Calculated properties

At the r²SCAN+rVV10 level, InAlSe3 (Cmc21, No. 36) shows a net magnetisation of 0.00 μB per formula unit.
At the r²SCAN+rVV10 level, TlSnF3 (Amm2) shows a net magnetisation of 0.00 μB per formula unit.
At the r²SCAN+U+rVV10 level, MgMnF4 (I41md, No. 109) shows a net magnetisation of 0.00 μB per formula unit.
At the DFT (r2SCAN) level, YNi4In (F-43m, No. 216) shows a net magnetisation of 0.00 μB per formula unit.